Calculated properties

Q: What does DFT-r2SCAN give for BaC2O4·H2O (space group C2/m)?
A: The average Bader volume of Ba is 23.5 Å^3, the average Bader volume of H is 2.2 Å^3, the average Bader volume of C is 4.7 Å^3 and the average Bader volume of O is 16.0 Å^3.

Task: estimate the r2SCAN+rVV10 result for monoclinic CsAgHfSe3 (space group P21/m).
Answer: average Bader volume of Cs 36.7 Å^3, average Bader volume of Ag 19.5 Å^3, average Bader volume of Hf 13.4 Å^3 and average Bader volume of Se 32.7 Å^3

Task: estimate the r2SCAN+rVV10 result for monoclinic C8H10BrN3O2 (space group Cc).
Answer: average Bader volume of C 8.5 Å^3, average Bader volume of H 4.3 Å^3, average Bader volume of O 18.0 Å^3, average Bader volume of N 14.1 Å^3 and average Bader volume of Br 39.7 Å^3

Q: What does r2SCAN+rVV10 give for tetragonal Ta9NbSeS3 (space group P4mm)?
A: The average Bader volume of Ta is 16.6 Å^3, the average Bader volume of Nb is 15.0 Å^3, the average Bader volume of Se is 22.1 Å^3 and the average Bader volume of S is 19.0 Å^3.

Task: estimate the DFT-r2SCAN result for tetragonal CeEuV2O8 (space group I-4m2).
Answer: average Bader volume of Ce 16.1 Å^3, average Bader volume of Eu 15.4 Å^3, average Bader volume of V 7.5 Å^3 and average Bader volume of O 15.7 Å^3

Q: What does DFT-r2SCAN give for tetragonal TiNbSi2P2 (space group P4mm)?
A: The average Bader volume of Ti is 9.4 Å^3, the average Bader volume of Nb is 12.9 Å^3, the average Bader volume of Si is 15.4 Å^3 and the average Bader volume of P is 18.3 Å^3.

Q: What does DFT-r2SCAN give for monoclinic TlCr2PaO8 (space group C2/m)?
A: The average Bader volume of Tl is 29.9 Å^3, the average Bader volume of Cr is 8.1 Å^3, the average Bader volume of Pa is 16.1 Å^3 and the average Bader volume of O is 18.1 Å^3.

Q: What does DFT-r2SCAN give for orthorhombic CuFe2S3?
A: The average Bader volume of Cu is 13.5 Å^3, the average Bader volume of Fe is 12.1 Å^3 and the average Bader volume of S is 24.2 Å^3.

Task: estimate the DFT-r2SCAN result for tetragonal WNi14Ge (space group P4/mmm).
Answer: average Bader volume of W 13.2 Å^3, average Bader volume of Ni 10.7 Å^3 and average Bader volume of Ge 12.3 Å^3

Q: What does DFT-r2SCAN give for Pm3AgO6 (space group P-1)?
A: The average Bader volume of Ag is 16.1 Å^3, the average Bader volume of Pm is 15.9 Å^3 and the average Bader volume of O is 13.9 Å^3.

Task: estimate the DFT-r2SCAN result for monoclinic Hf2Ti4C3S3 (space group C2/c).
Answer: average Bader volume of Hf 11.7 Å^3, average Bader volume of Ti 9.0 Å^3, average Bader volume of C 13.9 Å^3 and average Bader volume of S 19.7 Å^3

Task: estimate the DFT-r2SCAN result for Y4RhAl (space group F-43m).
Answer: average Bader volume of Y 20.9 Å^3, average Bader volume of Rh 35.1 Å^3 and average Bader volume of Al 33.6 Å^3